First-principles data

YCuSi (P-6m2) was studied in r²SCAN, where its wavelength at the reflectance minimum equals 430 nm and its R_min at the reflectivity dip equals 19 %.
CaRhSb (Pnma) was studied in r²SCAN, where its wavelength at the reflectance minimum equals 550 nm and its R_min at the reflectivity dip equals 32 %.
Ca2Au3Ga4Sb (P-4m2) was studied in r²SCAN, where its wavelength at the reflectance minimum equals 530 nm and its R_min at the reflectivity dip equals 54 %.
Within r²SCAN+rVV10, CsCl-type YSb (Pm-3m) is found to have a wavelength at the reflectance minimum of 720 nm and a R_min at the reflectivity dip of 24 %.
Within r²SCAN, CaNiPN (P4/nmm) is found to have a wavelength at the reflectance minimum of 670 nm and a R_min at the reflectivity dip of 12 %.
Sn6As2Te3Se (C2/m) was studied in r²SCAN+rVV10, where its wavelength at the reflectance minimum equals 480 nm and its R_min at the reflectivity dip equals 70 %.
TiCu2Zn (Fm-3m) was studied in r²SCAN, where its wavelength at the reflectance minimum equals 460 nm and its R_min at the reflectivity dip equals 36 %.
TmNi2Si2 (I4/mmm) was studied in r²SCAN, where its wavelength at the reflectance minimum equals 480 nm and its R_min at the reflectivity dip equals 36 %.